Simulation summary

Within GGA-PBE, Ti2CaSrO6 (space group Fm-3m) is found to have a unit-cell volume of 480.4 Å³ and a number of formula units Z of 4. La2Ni6Cu11 (space group R-3m) was studied in r²SCAN, where its unit-cell volume (hexagonal axes, Z = 3) equals 764.4 Å³ and its volume per atom equals 13.41 Å³. Within PET-OMAD-S+D3(BJ) (machine-learned potential), AgK2Rb3Sb2 (space group R-3m) is found to have a unit-cell volume (hexagonal axes, 24 atoms) of 840.2 Å³ and a volume per atom of 35.01 Å³. AlGaInBSb4 (space group P222) was studied in PET-MAD-S 1.6 (machine-learned potential), where its unit-cell volume (Z = 1) equals 218.4 Å³. Hf7TiC2N2 (space group Pmm2) was studied in BEEF-vdW, where its unit-cell volume equals 187.1 Å³ and its number of atoms in the cell equals 12. Within r2SCAN+rVV10, AgCuZnSnTe4 (space group I-4) is found to have a unit-cell volume of 477.6 Å³ and a number of atoms in the cell of 16. AlGa2InO6 (space group R-3) was studied in PET-OMat-S+D3(BJ) (machine-learned potential), where its unit-cell volume (hexagonal axes, 30 atoms) equals 321.1 Å³. Within r²SCAN, Ca2SiGeO6 (space group Fm-3m) is found to have a unit-cell volume (40 atoms) of 389.1 Å³. Within GGA-PBEsol, IrRu (space group P3m1) is found to have a unit-cell volume (Z = 3) of 82.20 Å³. Mn2SrKO5 (space group Pmc21) was studied in r²SCAN, where its unit-cell volume (18 atoms) equals 227.3 Å³. Pd2RbCs3Se4 (space group Cm) was studied in HSE, where its unit-cell volume (20 atoms) equals 642.4 Å³. Mo7C2 (space group P21) was studied in r²SCAN, where its unit-cell volume equals 245.2 Å³ and its number of formula units Z equals 2. Within r²SCAN, IrScAs (space group Pnma) is found to have a unit-cell volume (Z = 4) of 197.2 Å³. La2MgGeO6 (space group R-3) was studied in HSE, where its unit-cell volume (hexagonal axes) equals 350.1 Å³ and its number of atoms in the cell equals 30. Zn4Mg4TeSe7 (space group Pm) was studied in r²SCAN, where its unit-cell volume (16 atoms) equals 403.3 Å³. WNbSi4 (space group Amm2) was studied in GGA-PBE, where its unit-cell volume (Z = 2) equals 173.5 Å³.